With OFR2, we obtain for orthorhombic Ba2CuPtGe6 (space group No. 38) an enthalpy of formation of -0.53 eV atom⁻¹. Calculations on hexagonal NaLa2(CO3)3F (space group No. 187) with DFT (r2SCAN) yield an enthalpy of formation of -2.55 eV atom⁻¹. Calculations on Mo on the Zn site (Mo_Zn) in tetragonal Cu2ZnSnS4 (copper zinc tin sulphide) (space group No. 121) (substituted fraction x = 1/5) with r2SCAN+rVV10 (remark: doubtful: the moment doesn't fit the electron count, so bands are partly filled on this k-mesh) yield a M_tot per cell of 1.111 μ_B and a highest spin moment of any atom of 0.735 μ_B. Calculations on hexagonal Mo4GaSnC2 (space group No. 187) with DFT (r2SCAN) yield a reflectance (λ = 450 nm) of 48 %, a reflectance (λ = 550 nm) of 46 %, a reflectance (λ = 633 nm) of 61 % and a reflectance (λ = 650 nm) of 63 %. Calculations on Pt7Ga2Sn (space group I4/mmm) with DFT (r2SCAN) yield an enthalpy of formation of -0.46 eV atom⁻¹. Calculations on monoclinic BaCu3Ga2 (space group No. 12) with DFT (r2SCAN) yield an average volume per atom of 20.0 Å³/atom. Calculations on the rhombohedral In7P5S3 (21-31) surface (space group No. 160) with r2SCAN+rVV10 yield a surface energy γ of 0.81 J m-2. With DFT (r2SCAN), we obtain for the monoclinic iron monogermanide (0 1 0) surface (outermost layer FeGe, subsurface FeGe) a workfunction of 4.80 eV.